YCuSnSe3 (space group P21/m) by DFT-r2SCAN -> calculated derivative of the smallest direct gap with respect to ln V -0.47 eV, K 37.5 GPa